DFT (r2SCAN) run on orthorhombic Pt5Zn3 in Cmmm, orthorhombic finished: formation energy relative to the convex hull = 1 meV per atom, energy of cohesion = 4.60 eV atom⁻¹, electronic density of states at the Fermi level N(E_F) = 0.52 per eV per atom, band-structure Sommerfeld coefficient γ_band = 9.76 mJ/(mol K²), theoretical density = 16.76 g/cc, ΔE_f with SOC = -0.467 eV atom⁻¹
r2SCAN+rVV10 run on tetragonal Ba2Ga in I4/mmm, tetragonal finished: formation energy relative to the convex hull = 22 meV per atom, energy of cohesion = 2.82 eV atom⁻¹, electronic density of states at the Fermi level N(E_F) = 0.65 per eV per atom, band-structure Sommerfeld coefficient γ_band = 4.62 mJ/(mol K²), theoretical density = 4.47 g/cc
DFT (r2SCAN) run on NbNi4Au in F-43m finished: formation energy relative to the convex hull = 0.0 meV per atom, energy of cohesion = 4.97 eV atom⁻¹, electronic density of states at the Fermi level N(E_F) = 0.60 per eV per atom, band-structure Sommerfeld coefficient γ_band = 8.46 mJ/(mol K²), theoretical density = 11.68 g/cc, ΔE_f with SOC = -0.235 eV atom⁻¹
r2SCAN, harmonic run on tetragonal Sr2MgRuSi2 in P4/nmm, tetragonal finished: edge wavenumber ratio ν_high/ν_low for the first gap in the r2SCAN lattice vibration spectrum (1 in the absence of a gap) = 1, DFT-r2SCAN zero point energy = 35.6 meV per atom, S_vib(298 K, r2SCAN) = 186.0 J/(mol K)
DFT (r2SCAN) run on rhombohedral CuGeAsSe in R3m, rhombohedral finished: heat capacity at 50 K and constant volume = 30.8 J/(mol K), heat capacity at 100 K and constant volume = 63.6 J/(mol K), heat capacity at 200 K and constant volume = 87.6 J/(mol K), heat capacity at 298 K and constant volume = 94.0 J/(mol K), heat capacity at 600 K and constant volume = 98.4 J/(mol K), heat capacity at 1000 K and constant volume = 99.2 J/(mol K)
PBEsol+DMFT run on cubic MgRuIrGe in F-43m, cubic, (110) face, thickness t = 4.3 Å finished: electronic specific heat coefficient C_el/T = 22.044 mJ/(mol K²)
DFT (r2SCAN) run on TiVZn4 in P4/mmm finished: formation energy relative to the convex hull = 64 meV per atom, energy of cohesion = 2.68 eV atom⁻¹, electronic density of states at the Fermi level N(E_F) = 0.31 per eV per atom, band-structure Sommerfeld coefficient γ_band = 4.38 mJ/(mol K²), theoretical density = 7.02 g/cc
r2SCAN, harmonic run on Li2MgHf2N4 in R-3m finished: edge wavenumber ratio ν_high/ν_low for the first gap in the r2SCAN lattice vibration spectrum (1 in the absence of a gap) = 1, DFT-r2SCAN zero point energy = 73.4 meV per atom, S_vib(298 K, r2SCAN) = 148.5 J/(mol K)
r2SCAN+rVV10 run on monoclinic MgSiS3 in P21/m, monoclinic finished: heat capacity at 50 K and constant volume = 20.0 J/(mol K), heat capacity at 100 K and constant volume = 52.5 J/(mol K), heat capacity at 200 K and constant volume = 90.0 J/(mol K), heat capacity at 298 K and constant volume = 105.5 J/(mol K), heat capacity at 600 K and constant volume = 119.0 J/(mol K), heat capacity at 1000 K and constant volume = 122.5 J/(mol K)
DFT (r2SCAN) run on tetragonal CaCrCuAs2 in I-4m2, tetragonal finished: formation energy relative to the convex hull = 124 meV per atom, energy of cohesion = 3.65 eV atom⁻¹, electronic density of states at the Fermi level N(E_F) = 0.41 per eV per atom, band-structure Sommerfeld coefficient γ_band = 4.90 mJ/(mol K²), theoretical density = 5.31 g/cc
DFT (r2SCAN) run on YPdIn6 in P4/mmm finished: formation energy relative to the convex hull = 146 meV per atom, energy of cohesion = 3.14 eV atom⁻¹, electronic density of states at the Fermi level N(E_F) = 0.30 per eV per atom, band-structure Sommerfeld coefficient γ_band = 5.60 mJ/(mol K²), theoretical density = 7.47 g/cc
DFT (r2SCAN) run on orthorhombic Fe3Rh2Pt3 in Immm, orthorhombic finished: formation energy relative to the convex hull = 39 meV per atom, energy of cohesion = 5.48 eV atom⁻¹, electronic density of states at the Fermi level N(E_F) = 0.65 per eV per atom, band-structure Sommerfeld coefficient γ_band = 12.32 mJ/(mol K²), theoretical density = 14.2 g/cc, ΔE_f with SOC = -0.230 eV atom⁻¹